DFT results

crystal  symmetry  system  theory  phonon frequency below which 50% of the heat is carried [cm^-1]  phonon frequency below which 90% of the heat is carried [cm^-1]
Cu2Sc2Ge4O13  P21/m  at 300 K  r²SCAN  48  201
BaCr2(P2O7)2  P-1, No. 2  absolute temperature 300 K  r²SCAN+U  80  293
Pr3AsS5Cl2  Cc, No. 9  absolute temperature 600 K  r²SCAN  33  100
potassium metaplumbate  Cmc21, No. 36  absolute temperature 300 K  r²SCAN  43  333
Rb4MgCdPb2  C2/m, No. 12  absolute temperature 300 K  r²SCAN  21  51
Ba6TeSe4  Cmcm, No. 63  absolute temperature 300 K  r²SCAN+rVV10  36  74
nickel(II) metaphosphate  C2/c, No. 15  absolute temperature 300 K  r²SCAN+U  88  304
alpha-VO(TeO3)  P21/c, No. 14  absolute temperature 600 K  r²SCAN+U  57  200
ErBi2O4Cl  P4/mmm, No. 123  absolute temperature 600 K  r²SCAN  61  335